{"compound": "MgZnSn₂As₄", "space_group": "I4̄", "system": "silver substitutional on zinc", "method": "r²SCAN+rVV10, against HSE06's band edges", "acceptor charge transition level referenced to the VBM [eV]": 0.17, "trap depth of the deepest defect level, relative to the nearest band edge [eV]": 0.17, "defect emission peak energy [eV]": 0.74, "classical energy barrier to non-radiative capture at the defect [eV]": 2.02}
{"compound": "wurtzite CdTe", "space_group": "P6₃mc", "system": "copper substitutional on cadmium", "method": "r²SCAN+rVV10, against HSE06's band edges", "acceptor charge transition level referenced to the VBM [eV]": 0.54, "trap depth of the deepest defect level, relative to the nearest band edge [eV]": 0.54}
{"compound": "AlTaO₄", "space_group": "C2/m", "system": "zirconium substitutional on tantalum", "method": "r²SCAN, against HSE06's band edges", "acceptor charge transition level referenced to the VBM [eV]": 1.74, "trap depth of the deepest defect level, relative to the nearest band edge [eV]": 1.74}
{"compound": "β-SiC", "system": "boron substitutional on carbon", "method": "r²SCAN, against HSE06's band edges", "acceptor charge transition level referenced to the VBM [eV]": 0.79, "trap depth of the deepest defect level, relative to the nearest band edge [eV]": 0.79}
{"compound": "Be₄Te₃Se", "space_group": "I4̄2m", "system": "antimony substitutional on tellurium", "method": "r²SCAN, against HSE06's band edges", "acceptor charge transition level referenced to the VBM [eV]": 0.85, "trap depth of the deepest defect level, relative to the nearest band edge [eV]": 0.85, "acceptor-related emission peak energy [eV]": 1.63, "classical energy barrier to non-radiative capture at the defect [eV]": 2.33}
{"compound": "2H-WS₂", "system": "nitrogen substitutional on sulfur", "method": "r²SCAN+rVV10, against HSE06's band edges", "acceptor charge transition level referenced to the VBM [eV]": 0.16, "trap depth of the deepest defect level, relative to the nearest band edge [eV]": 0.16}
{"compound": "SnGeTe₂", "space_group": "Pm", "system": "lithium substitutional on tin", "method": "a hydrogen-like model (on r²SCAN+rVV10's band mass)", "remark": "a hydrogen-like estimate", "acceptor charge transition level referenced to the VBM [eV]": 0.00, "trap depth of the deepest defect level, relative to the nearest band edge [eV]": 0.00}
{"compound": "MgZnSi₂As₄", "space_group": "I4̄", "system": "copper substitutional on zinc", "method": "r²SCAN, against HSE06's band edges", "acceptor charge transition level referenced to the VBM [eV]": 0.51, "trap depth of the deepest defect level, relative to the nearest band edge [eV]": 0.51}
{"compound": "Mg₂Cd₂TeSe₃", "space_group": "C2", "system": "sodium substitutional on cadmium", "method": "r²SCAN+rVV10, against HSE06's band edges", "acceptor charge transition level referenced to the VBM [eV]": 0.79, "trap depth of the deepest defect level, relative to the nearest band edge [eV]": 0.79, "defect emission peak energy [eV]": 1.15, "classical energy barrier to non-radiative capture at the defect [eV]": 0.75}